Computed values

We ran PBEsol+DMFT on ScBi3Ru2O9 [C2/m] (at 15 GPa) and found that its largest screened d-shell local moment in the paramagnetic phase is 0.586 μB, its maximum short-time (τ = 0) d-shell moment is 1.408 μB and its quasiparticle mass enhancement 1/Z is 1.923.

We ran HSE06 hybrid DFT on MoO48Pm16Se7 [No. 2] (remark: 4f levels left out) and found that its computed bandgap energy is 3.99 eV.

We ran r²SCAN+rVV10 with HSE06 band edges on the point defect Mg_{Cu} in AgCdCuGeSe4 [No. 82] (growth conditions giving the lowest defect formation energy) and found that its defect formation energy with E_F halfway between the VBM and CBM is 0.31 eV.

We ran r2SCAN meta-GGA on FeMnO6Yb2 [No. 14] (remark: the magnetic order is undecided) and found that its maximum local magnetic moment is 3.78 μB, its saturation magnetic polarisation J_s is 0.22 T and its FM stabilisation energy against the most favourable competing order is -51 meV per magnetic atom.

When zirconium disilicide [No. 70] is calculated with r2SCAN meta-GGA, the reflectance at a wavelength of 450 nm is 51 %, the reflectance at a wavelength of 550 nm is 53 %, the reflectance at a wavelength of 633 nm is 54 % and the reflectance at a wavelength of 650 nm is 54 %.

We ran r²SCAN+rVV10 on In3Se8UY3 [No. 166] and found that its magnetic moment is 0.00 Bohr magnetons per atom.

When Co2FeNi2 [No. 160] (biaxially strained by +0.75% in the (0001) plane) is calculated with MACE-MPA-0 (machine-learned potential), the cell volume per atom is 11.3 A^3/atom.

We ran r2SCAN meta-GGA on GeLi2Se4Th [No. 10] and found that its electron DOS mass m_de is 1.1 m0, its N_C (300 K) is 3e+19 cm^-3, its energy difference between the first and second conduction bands is 0.31 eV, its valence-band hole effective mass is 0.39 m0, its m_h* (DOS) is 0.51 m0 and its effective density of states for holes at T = 300 K is 9.2e+18 cm^-3.

In experiments on GeMg2Se4 (Pnma), the band gap is 2.02 eV (orthorhombic, single crystal). We ran PBE0 on olivine-type GeMg2Se4 (geometry optimized with r2SCAN) and found that its computed bandgap energy is 3.11 eV.

When ErRhSn [No. 189] is calculated with r2SCAN meta-GGA, the ΔE_f is -0.98 eV atom⁻¹.

When Fe4Pt5 [I4/mmm] is calculated with r2SCAN meta-GGA, the reflectance at a wavelength of 450 nm is 62 %, the reflectance at a wavelength of 550 nm is 64 %, the reflectance at a wavelength of 633 nm is 65 % and the reflectance at a wavelength of 650 nm is 64 %.

When Cmcm NbB(010)/Fm-3m BaF2(110) is calculated with r²SCAN+rVV10 with HSE06 band edges (remark: this method failed a lab check: a barrier's change between two metals on one substrate), the Schottky barrier Φ_n is 1.85 eV and the Schottky barrier Φ_p is 6.98 eV.